Simulation summary

| Formula | Symmetry | Case | Method | Result | experiment |
|---|---|---|---|---|---|
| monoclinic Cu1 S2 Sc1 | C2/m | - | r²SCAN | n-type DOS effective mass 3.4 m_0; effective DOS Nc (T = 300 K) 1.5e+20 per cm³; energy difference between the first and second conduction bands 0.21 eV; effective mass of holes 0.85 m_0; m*_DOS,h 1.3 m_0; effective density of states for holes at T = 300 K 3.6e+19 per cm³ | - |
| CeGaO3 | Pnma | - | r2SCAN+U | enthalpy of formation -3.04 eV atom⁻¹ | - |
| hexagonal Al1 Cu1 S2 | P63/mmc | +2.4% uniaxial deformation along [11-20], cell otherwise fixed | r2SCAN+D3(BJ)-ATM | lowest zone-center optical phonon frequency (negative if imaginary) 26.34 cm^-1; relative permittivity εr (electronic contribution, averaged over directions) 6.214; zero-frequency electronic refractive index (directional average) 2.493 | unstrained Al1 Cu1 S2 (chalcopyrite, I-42d): refractive index 2.4 |
| tetragonal Au3 Mn1 | I4/mmm | - | r2SCAN + spin-orbit coupling | MAE density 0.14 MJ/m³; anisotropy energy E_ani 0.058 meV per magnetic atom | - |